DFT results

[DFT (r2SCAN)] KNa₂AuO₂ [#58]: energy above hull (E_hull) = 0.0 meV/atom, cohesive energy per atom = 3.23 eV atom⁻¹, mass density = 4.86 g/cm3, ΔE_f with SOC = -1.211 eV atom⁻¹
[r2SCAN+rVV10] SbSe₂ [#12]: energy above hull (E_hull) = 0.0 meV/atom, cohesive energy per atom = 2.98 eV atom⁻¹, mass density = 5.64 g/cm3, ΔE_f with SOC = -0.235 eV atom⁻¹
[r2SCAN+rVV10] ordered Ba₀.₈Ca₀.₂Cl₂ [#166]: energy above hull (E_hull) = 33 meV/atom, cohesive energy per atom = 4.57 eV atom⁻¹, mass density = 3.40 g/cm3
[DFT (r2SCAN)] Ag₂MgSnS₄ [#111]: energy above hull (E_hull) = 22 meV/atom, cohesive energy per atom = 3.47 eV atom⁻¹, mass density = 4.24 g/cm3, ΔE_f with SOC = -0.647 eV atom⁻¹
[DFT (r2SCAN)] ZnO (zinc monoxide) [#61]: energy above hull (E_hull) = 37 meV/atom, cohesive energy per atom = 3.76 eV atom⁻¹, mass density = 5.47 g/cm3 [experiment: ZnO (P63mc): cohesive energy 3.78 eV per atom; ZnO (hexagonal, P63mc): density 5.66 g/cm³]
[r2SCAN+U] RaFeF₆ [#12]: energy above hull (E_hull) = 0.0 meV/atom, mass density = 5.55 g/cm3, ΔE_f with SOC = -2.962 eV atom⁻¹
[r2SCAN+rVV10] Fr₂LiAs [#63]: energy above hull (E_hull) = 0.0 meV/atom, mass density = 5.72 g/cm3, ΔE_f with SOC = -0.550 eV atom⁻¹
[r2SCAN+U] PrCoIrO₆ [#149] (remark: 4f levels left out): energy above hull (E_hull) = 20 meV/atom, mass density = 7.12 g/cm3, ΔE_f with SOC = -1.753 eV atom⁻¹
[DFT (r2SCAN)] Tl₂Zn₃RuF₁₂ [#166]: energy above hull (E_hull) = 45 meV/atom, cohesive energy per atom = 3.70 eV atom⁻¹, mass density = 5.48 g/cm3, ΔE_f with SOC = -2.262 eV atom⁻¹
[DFT (r2SCAN)] AcCuZnP₂ [#156]: energy above hull (E_hull) = 15 meV/atom, cohesive energy per atom = 3.97 eV atom⁻¹, mass density = 6.75 g/cm3, ΔE_f with SOC = -0.836 eV atom⁻¹
[DFT (r2SCAN)] La₄As₂O₄S₅ [#1]: energy above hull (E_hull) = 47 meV/atom, cohesive energy per atom = 5.52 eV atom⁻¹, mass density = 4.89 g/cm3
[DFT (r2SCAN)] Ba₂Sr₂Y₂Cu₆O₁₃ [#42]: energy above hull (E_hull) = 27 meV/atom, cohesive energy per atom = 5.14 eV atom⁻¹, mass density = 5.93 g/cm3
[r2SCAN+rVV10] C₁₈H₁₇NO₄ [#2]: energy above hull (E_hull) = 185 meV/atom, cohesive energy per atom = 5.09 eV atom⁻¹, mass density = 1.39 g/cm3
[DFT (r2SCAN)] AgMn₂InS₄ [#121]: energy above hull (E_hull) = 3 meV/atom, cohesive energy per atom = 3.79 eV atom⁻¹, mass density = 4.18 g/cm3
[r2SCAN+rVV10] GeBr₃Cl [#31]: energy above hull (E_hull) = 11 meV/atom, cohesive energy per atom = 2.74 eV atom⁻¹, mass density = 3.52 g/cm3
[DFT (r2SCAN)] Sr₅La₆Nb₄O₂₄ [#15]: energy above hull (E_hull) = 3 meV/atom, cohesive energy per atom = 6.64 eV atom⁻¹, mass density = 6.00 g/cm3